Simulation summary

Q: What does Meep, on r²SCAN with the gap of HSE06 give for Cu2Nb4O11 (space group #9)?
A: The flat-lens zone efficiency η under 633 nm illumination is 66.9 %.